DFT results

rhombohedral IrSc3Zn8 (R3m, #160)
functional: DFT (r2SCAN)
mean net atomic charge of Sc from Bader analysis: 1.50 e
mean net atomic charge of Ir from Bader analysis: -1.31 e
mean net atomic charge of Zn from Bader analysis: -0.40 e

cubic Br12Ca3Cs4Tl (Im-3m, #229)
functional: r2SCAN+rVV10 shifted to the HSE06 gap
α_direct at λ = 589 nm: 0.023 per μm
ideal solar cell efficiency for a 0.5 μm thick absorber with direct absorption only: 3.3 %